Calculations on BiF3 (P63/mmc) (window: 120 400) with PBEsol yield a highest vibration at Γ, without the longitudinal shift of 446 cm⁻¹.
With PET-OMAD-S (machine-learned potential), we obtain for WMoC (I-4m2) a lowest optical phonon at the zone centre (negative if imaginary) of 108.8 cm⁻¹.
With PBE, we obtain for BaZrN2 (P4/nmm) a net moment of 0.00 μB/atom.
With LDA, we obtain for Al2BP3 (P3m1) (-2.4% biaxial strain in the (0001) plane) a calculated smallest direct gap of 1.405 eV.
Calculations on Na3BiCdO5 (P-1) with r2SCAN yield a net moment of 0.00 μB/atom.
Calculations on rock-salt MgS (Fm-3m) with PBEsol yield an elastic constant C44 of 54.23 GPa, a Poisson's ratio (Hill average) of 0.216, a longitudinal speed of sound in a polycrystal of 7.503 km/s, a transverse speed of sound in a polycrystal of 4.517 km/s and an elastic Debye temperature of 574.2 K.
With PBEsol, we obtain for PtCuSn2 (P-3m1) a phonon-limited resistivity at 300 K along the best direction of 8.12 μΩ cm, a ratio of the highest to the lowest resistivity by direction of 1.61, a phonon-limited resistivity at 77 K by Ziman's formula of 1.91 μΩ cm, a rise of the phonon-limited resistivity with temperature at 300 K of 0.35 % per K, a Drude lifetime of the electrons at 300 K of 10.9 fs and a plasma energy in PBEsol of 6.94 eV.
Calculations on Na4SiSe4 (P-421c) with r2SCAN yield a shear modulus of 9 GPa and a Young's modulus of 24 GPa.